Calculated properties

DD-RSH-CAM run on Ag2Ta4O11 [R-3c], native silver interstitial (Ag_i) (remark: further charges may be stable) finished: transition level above valence band (+2/+1) = 0.98 eV, transition level below conduction band (+2/+1) = 4.11 eV, transition level above valence band (+1/-1) = 4.68 eV, transition level below conduction band (+1/-1) = 0.42 eV
GGA-PBEsol run on Cs2CO3 [P21/c] finished: lattice constant a = 6.113 Å, lattice constant b = 10.316 Å, lattice constant c = 7.999 Å, cell angle β = 96.12 degrees
r2SCAN+rVV10 run on K2Pb2SeS2 [C2/m] finished: mean Bader basin volume (K) = 21.8 Å³, mean Bader basin volume (Pb) = 34.5 Å³, mean Bader basin volume (Se) = 42.7 Å³, mean Bader basin volume (S) = 33.9 Å³
r2SCAN+rVV10 run on K2S2 [P-62m] finished: shear modulus = 11.0 GPa, Young's modulus = 28.2 GPa, Poisson ratio = 0.29, density = 1.98 g/cm³, hydrostatic bulk modulus = 22.0 GPa, universal anisotropy index = 0.22; vs experiment: density 1.973 g/cm³
r2SCAN+rVV10 with HSE06 band edges run on NbI4 [Cmc21], niobium vacancy (V_Nb) (remark: further charges may be stable) finished: zero phonon line (electron capture at charge +1) = 0.65 eV, relaxation energy (electron capture at charge +1) = 0.29 eV, mean phonon energy (electron capture at charge +1) = 9 meV, classical barrier to nonradiative capture (electron capture at charge +1) = 0.12 eV, emission peak if radiative (electron capture at charge +1) = 0.37 eV, emission width at 300 K (electron capture at charge +1) = 0.29 eV
r2SCAN+rVV10 run on Na2Zn3(SeO3)4·2H2O [C2/c] finished: energy above hull = 7 meV/atom, cohesive energy = 3.77 eV/atom, density = 3.83 g/cm³; vs experiment: density 3.589 g/cm³ (calculated from X-ray cell)
SevenNet-0 (machine-learned potential) run on SmAsSe [P4/nmm], biaxially strained by -2.4% in the (001) plane finished: energy relative to the unstrained cell = 13.40 meV/atom, mean in-plane stress, positive in tension = -3.837 GPa
r²SCAN run on Mg2Co3Sn [R-3m] finished: states at the Fermi level per eV per atom of its element (Co 3d) = 0.36, states at the Fermi level per eV per atom of its element (Sn 5s) = 0.033, states at the Fermi level per eV per atom of its element (Sn 5p) = 0.27